{"formula": "orthorhombic YNiAs", "sg": "No. 63", "xc": "SevenNet-l3i5 (machine-learned potential)", "volume of the conventional unit cell [Å³]": 222.6, "number of atoms in the cell": 12}
{"formula": "NiPbH6", "sg": "R-3m", "xc": "HSE06", "cell volume (hexagonal axes, 24 atoms) [Å³]": 219.0}
{"formula": "tetragonal LaRuIrGe2", "sg": "No. 119", "xc": "r²SCAN", "unit-cell volume [Å³]": 187.5, "number of formula units Z": 2, "volume per atom [Å³]": 18.75}
{"formula": "cubic iron palladium", "sg": "No. 227", "xc": "r²SCAN", "unit cell volume (Z = 16) [Å³]": 442.2, "volume per atom [Å³]": 13.82}
{"formula": "rhombohedral AlGa3O6", "sg": "No. 146", "xc": "r²SCAN", "unit-cell volume (hexagonal axes, 30 atoms) [Å³]": 280.4, "volume per atom [Å³]": 9.345}
{"formula": "orthorhombic TiCoCu2", "sg": "No. 47", "xc": "PBE", "unit-cell volume [Å³]": 50.04, "number of atoms in the cell": 4, "volume per atom [Å³]": 12.51}
{"formula": "rhombohedral In2STe2", "sg": "No. 166", "xc": "r2SCAN+rVV10", "unit cell volume (hexagonal axes, 15 atoms) [Å³]": 427.5}
{"formula": "KAgIn", "sg": "Cmcm", "xc": "r²SCAN", "conventional cell volume [Å³]": 358.2, "number of formula units Z": 4}
{"formula": "orthorhombic Pd2Zn5", "sg": "No. 72", "xc": "r²SCAN", "unit cell volume (Z = 4) [Å³]": 402.4}
{"formula": "B2 MnZn", "xc": "HISS", "unit cell volume (2 atoms) [Å³]": 31.49}
{"formula": "tetragonal Pd4Au5", "sg": "No. 139", "xc": "r2SCAN+D3(BJ)-ATM", "volume of the conventional unit cell (Z = 2) [Å³]": 291.1}
{"formula": "mitrofanovite Pt3Te4", "sg": "No. 166", "xc": "optB86b-vdW", "volume of the conventional unit cell (hexagonal axes, Z = 3) [Å³]": 500.0}
{"formula": "monoclinic neodymium metaborate", "sg": "No. 15", "xc": "r²SCAN", "cell volume V (Z = 4) [Å³]": 406.4}
{"formula": "Mg2ZnCd3Se6", "sg": "P1", "xc": "r²SCAN", "conventional cell volume [Å³]": 322.7, "number of formula units Z": 1}
{"formula": "ZrS", "sg": "P4/nmm", "xc": "r2SCAN+rVV10", "unit cell volume (4 atoms) [Å³]": 71.28}
{"formula": "tetragonal Sr2CuInO3S", "sg": "No. 129", "xc": "HISS+SOC", "unit cell volume (Z = 2) [Å³]": 257.2, "volume per atom [Å³]": 16.07}
{"formula": "H6VO3F3", "sg": "R3m", "xc": "PET-OMat-S+D3(BJ) (machine-learned potential)", "unit-cell volume (hexagonal axes) [Å³]": 370.6, "number of atoms in the cell": 39}
{"formula": "rhombohedral Li4LuSc3C2O4", "sg": "No. 166", "xc": "r²SCAN", "cell volume V (hexagonal axes, Z = 6) [Å³]": 894.6}
{"formula": "tetragonal CsTl2NbS4", "sg": "No. 121", "xc": "r²SCAN", "unit cell volume [Å³]": 507.4, "number of formula units Z": 2}
{"formula": "orthorhombic Al5SbAs4", "sg": "No. 71", "xc": "HSE06", "unit-cell volume [Å³]": 381.9, "number of atoms in the cell": 20}
{"formula": "gallium(III) arsenide", "xc": "PBEsol", "cell volume (Z = 4) [Å³]": 181.3}
{"formula": "BiPtAlSe4", "sg": "Pm", "xc": "r2SCAN+rVV10", "unit cell volume (Z = 2) [Å³]": 324.0}
{"formula": "gamma-lead orthovanadate", "xc": "PBE", "unit cell volume (hexagonal axes) [Å³]": 587.3, "number of formula units Z": 3}
{"formula": "trigonal HfZrTi2Cr8", "sg": "No. 156", "xc": "PBE", "unit cell volume (12 atoms) [Å³]": 170.9, "volume per atom [Å³]": 14.25}